With HSE06, we obtain for NiPbSr3O6 (space group R-3c) a highest Ni on-site moment magnitude within atom-centered spheres of 1.68 μ_B.
With r2SCAN+rVV10, we obtain for K2LaBiS4 (space group P2/m) a formation energy per atom of -1.58 eV atom⁻¹.
With PBEsol, we obtain for Ga2ZnY3 (space group P4/mmm) an incompressibility of 71 GPa.
Calculations on Rb5HCl4 (space group Immm) with r2SCAN+rVV10 yield a Rb 4p PDOS per atom integrated over occupied states of 6.0, a Rb 4p-band center vs. VBM (occupied states) of -10.34 eV, a H 1s PDOS per atom integrated over occupied states of 1.6, a H 1s-band center vs. VBM (occupied states) of -0.21 eV, a Cl 3p PDOS per atom integrated over occupied states of 5.8 and a Cl 3p-band center vs. VBM (occupied states) of -2.53 eV.
With r2SCAN+rVV10, we obtain for TaTe4I (space group P-1) an incompressibility of 21 GPa.
Calculations on Ta substituting for Nb in NbTe5 (space group Cmcm) (1 in 6) with r2SCAN+D3(BJ) yield a ΔE_sub of 0.36 eV.
Calculations on Sr3BaAs3 (space group P2_13) with r2SCAN+rVV10 yield an average volume per atom of 31.1 Å³/atom.
Calculations on Ni2MoTaTi2 (space group P4mm) with HSE06 yield a formation energy per atom of -0.21 eV atom⁻¹.
With SevenNet-l3i5 (machine-learned potential), we obtain for Mn3Fe7Ni2Pd2 (space group P4mm) (remark: without LO-TO splitting) a highest Γ-point phonon frequency of 309 cm-1.
With r2SCAN+rVV10, we obtain for SbSiSe3 (space group R-3) an ab-plane hole mass of 1.2 m_e and a m_h* along c of 0.31 m_e.
With r2SCAN, we obtain for PdMo4V5 (space group P4/mmm) an unscreened free-carrier plasma energy ħω_p of 4.70 eV, a lowest unscreened intraband plasma energy over electric-field directions of 3.67 eV, a lowest plasmon excitation energy of 11.30 eV, a plasmonic figure of merit −ε′/ε″ at 633 nm of 0.23, a fraction of incident sunlight absorbed by an opaque specimen of 33 % and a luminous transmittance of a 10 nm thick film of 16 %.
With r2SCAN, we obtain for In12AgLa4 (space group Im-3m) a La 5d PDOS per atom integrated over occupied states of 2.4, a centroid of the occupied La 5d PDOS (E_F = 0) of -2.17 eV, a La 4f PDOS per atom integrated over occupied states of 0.1, a centroid of the occupied La 4f PDOS (E_F = 0) of -1.15 eV, an Ag 4d PDOS per atom integrated over occupied states of 9.7 and a centroid of the occupied Ag 4d PDOS (E_F = 0) of -5.52 eV.